Computed values

Task: estimate the revTPSS result for hcp cadmium (P63/mmc, #194).
Answer: unit cell volume 41.94 Å³ and number of atoms in the cell 2

Q: What does DFT-PBEsol give for CdZnSSe (P3m1, #156)?
A: The unit cell volume (12 atoms) is 282.0 Å³ and the volume per atom is 23.50 Å³.